Calculations on C2/m niobium diarsenide (10-1) on top of Pbcn calcium metaborate (101) with r2SCAN+rVV10 with HSE06 band edges (remark: this method failed a lab check: a barrier's change between two metals on one substrate) yield an n-SBH of 3.11 eV and a p-SBH of 4.11 eV.

Calculations on delta-rubidium lead iodide with r2SCAN+rVV10 and r2SCAN yield an electron–LO-phonon coupling constant α$_e$ of 3.69, an electron polaron binding energy E$_p$ of 49 meV and a mean polar LO phonon energy of 13 meV.

With PBEsol+SOC, we obtain for IrRu$_4$Ag in #156 (on the lattice of IrCo4Ag) a theoretical energy gap of 0.00 eV.

Calculations on Rb$_2$Si$_3$B$_2$O$_{10}$ in #43 with r²SCAN yield a theoretical energy gap of 6.22 eV.